HfWS4 (C2/m), on the lattice of HfTiS4 | BEEF-vdW | average DOS within approximately ±0.2 eV of the Fermi level: 0.645 states/eV per atom
Y2Rh12Si7 (P-3) | r²SCAN | calculated band gap: 0.00 eV
MgGeTe₂ (No. 166), point defect As_Ge | HSE06 | (+/-) level relative to the valence band maximum: 0.34 eV | (+/-) level's depth below the conduction band minimum: 0.29 eV
Ca₆Bi₂AsP (No. 14), point defect Bi_As | HSE06 (remark: further charges may be stable) | (2+/0) level relative to the valence band maximum: 0.06 eV | (2+/0) level's depth below the conduction band minimum: 1.31 eV